Simulation summary

formula & space group & functional & remark & result \\
\hline
Mn2FePtNi4 & Pmm2 & r²SCAN & doubtful & conventional cell volume 97.92 Å³; number of atoms in the cell 8 \\
CsAu & Fm-3m & r2SCAN+rVV10 & - & cell volume V 362.9 Å³; number of atoms in the cell 8 \\
In2GaAlAs4 & Pm & PBE & - & volume of the conventional unit cell 212.6 Å³; number of atoms in the cell 8 \\
HfW7O24 & P-1 & r2SCAN+U & - & unit cell volume 903.0 Å³; number of formula units Z 2 \\
Heusler Co2FeIn & Fm-3m & PBEsol & - & unit cell volume (Z = 4) 203.7 Å³; volume per atom 12.73 Å³ \\
ZnSnN2 & P3m1 & HSE06+D3 & - & unit-cell volume (Z = 1) 47.16 Å³ \\
La2ThBe3Si3 & P63/mcm & r²SCAN & - & cell volume (18 atoms) 360.2 Å³; volume per atom 20.01 Å³ \\
YThW2N6 & Imm2 & PBE & - & cell volume V 246.6 Å³; number of formula units Z 2; volume per atom 12.33 Å³ \\
Ca5ZnPb3 & P63/mcm & PBEsol & - & unit cell volume 517.8 Å³; number of formula units Z 2; volume per atom 28.77 Å³ \\
Mg4PdAg & P4/mmm & PBEsol & - & unit cell volume (6 atoms) 110.5 Å³ \\
Sn2SbSF5 & Pm & r²SCAN & - & unit cell volume 191.4 Å³; number of atoms in the cell 9 \\
L12 TiPt3 & - & MACE-MPA-0 (machine-learned potential) & - & volume of the conventional unit cell (4 atoms) 61.31 Å³ \\
Mn2Co2N & P4/mmm & r²SCAN & - & cell volume V 56.90 Å³; number of formula units Z 1 \\
BaYInO4 & P21/c & r²SCAN & - & volume of the conventional unit cell (28 atoms) 429.8 Å³; volume per atom 15.35 Å³ \\
β-Ga2O3 & C2/m & PBEsol & - & unit cell volume 214.8 Å³; number of formula units Z 4 \\
Sn2Sb2Te2Se3 & Cm & HSE06 & - & volume of the conventional unit cell (Z = 2) 548.2 Å³ \\
Ni & I4/mmm & PBEsol & - & unit cell volume (2 atoms) 21.04 Å³ \\
In6GaN2As5 & R3m & PBEsol & - & unit cell volume (hexagonal axes) 986.9 Å³; number of atoms in the cell 42 \\
ZrZn3 & I4/mmm & PET-MAD-S 1.6 (machine-learned potential) & - & cell volume V 261.8 Å³; number of formula units Z 4; volume per atom 16.36 Å³ \\
GaWO4F & P4/nmm & PET-OMat-S (machine-learned potential) & - & unit cell volume (Z = 2) 194.6 Å³; volume per atom 13.90 Å³ \\
Pb5C4Ge & I-4 & r²SCAN & - & unit cell volume (Z = 2) 417.4 Å³ \\
Ti4AuAsC2 & P-6m2 & MACE-MPA-0 (machine-learned potential) & - & unit cell volume 109.1 Å³; number of formula units Z 1 \\
S & P3121 & PBE+D3(BJ) & doubtful & volume of the unit cell (3 atoms) 71.50 Å³ \\
Y2Ir3Ga & R-3m & LDA+U & - & cell volume V (hexagonal axes, 18 atoms) 307.9 Å³ \\
Nb3B4As & P-6m2 & r²SCAN & - & volume of the unit cell 89.04 Å³; number of formula units Z 1 \\
In2Ga2AlSb5 & Imm2 & PBE+D3(BJ) & - & cell volume V 633.4 Å³; number of formula units Z 2 \\
Cs2CoF6 & Fm-3m & HSE06 & doubtful: the run may have ended in a false, metastable or unconverged electronic or spin state & unit-cell volume 754.9 Å³; number of atoms in the cell 36 \\
Lu2UO6 & Immm & r²SCAN & - & unit-cell volume 216.5 Å³; number of formula units Z 2 \\
Y4Ir3TaO14 & R-3m & r²SCAN & - & volume of the unit cell (hexagonal axes) 796.6 Å³; number of formula units Z 3 \\
Au4SbPBi2 & I-4 & HSE06 & - & unit cell volume (16 atoms) 402.6 Å³; volume per atom 25.16 Å³ \\
Y6Mg3ZnGa2 & Cm & r²SCAN & - & unit-cell volume 594.9 Å³; number of formula units Z 2 \\
GaS & R-3m & LDA & - & conventional cell volume (hexagonal axes) 250.0 Å³; number of formula units Z 6; volume per atom 20.83 Å³ \\